Computed values

Calculations on orthorhombic SrSn2Se4 [Fdd2] with HSE06 (remark: it relaxed far from the starting structure) yield a conventional cell volume (224 atoms) of 7049 Å³. Calculations on InGaBi2 [I-42d] with r²SCAN+rVV10 yield a unit cell volume of 552.3 Å³, a number of atoms in the cell of 16 and a volume per atom of 34.52 Å³. With r²SCAN+rVV10, we obtain for Rb2Ag2CaBr6 [C2/m] a volume of the conventional unit cell of 737.2 Å³, a number of atoms in the cell of 22 and a volume per atom of 33.51 Å³. With r2SCAN, we obtain for Hf3PdPt2Zn2Al [Amm2] a unit cell volume of 307.4 Å³ and a number of atoms in the cell of 18.